Within DFT-r2SCAN, NpDy6O12 (space group No. 148) is found to have a calculated density of 8.80 g/cc and a decomposition energy ΔE_d (compound minus competing phases) of -69 meV atom⁻¹.

Within DFT-r2SCAN, Co3MnV2Si2 (space group No. 224) is found to have a calculated density of 7.29 g/cc, an E_coh of 4.96 eV/atom and a total density of states (TDOS) at E_F of 0.523 per eV per atom.

Po3AsP (space group No. 13) (superlattice with 2/2 periodicity) was studied in r²SCAN+D3(BJ), where its calculated density equals 8.256 g/cc, its mean NN distance equals 2.789 Å, its a-axis lattice constant equals 10.16 Å, its unit-cell edge length b equals 8.205 Å, its c-axis lattice parameter equals 7.074 Å and its β angle of the conventional unit cell equals 91.52 degrees.

ReTaO6 (space group No. 4) was studied in BEEF-vdW, where its calculated density equals 6.74 g/cc and its decomposition energy ΔE_d (compound minus competing phases) equals 34 meV atom⁻¹.

Within r²SCAN+U, V2RuO5 (space group No. 5) is found to have a calculated density of 5.68 g/cc, a decomposition energy ΔE_d (compound minus competing phases) of 43 meV atom⁻¹ and a total density of states (TDOS) at E_F of 0.08 per eV per atom.

Within BEEF-vdW, PdZrLi (space group No. 129) is found to have a calculated density of 6.34 g/cc and a total density of states (TDOS) at E_F of 0.46 per eV per atom.

a-Sb33Te22Se45 was studied in r²SCAN+rVV10, where its mass density (ρ) equals 5.375 g/cc, its mean bond length ⟨d⟩ equals 2.705 Å and its formation energy per atom equals -0.104 eV/atom.

Ti2CoNi9 (space group P4/mmm) was studied in DFT-r2SCAN, where its calculated density equals 8.46 g/cc.